Crystal	Symmetry	Case	Functional	Result
Au4 Ga1 In2 Sr2	I4/mmm	-	r2SCAN	mean Bader atomic volume of strontium 19.1 Å^3; mean Bader atomic volume of gold 29.2 Å^3; mean Bader atomic volume of indium 23.6 Å^3; mean Bader atomic volume of gallium 15.4 Å^3
In1 Ir1 O6 Sc1	P-31c	absolute temperature 600 K	r2SCAN	lattice thermal conductivity along the a axis within a single 100 nm grain 3.5 W/m-K; lattice thermal conductivity along the b axis within a single 100 nm grain 3.5 W/m-K; c-axis lattice thermal conductivity of a single 100 nm grain 3.1 W/m-K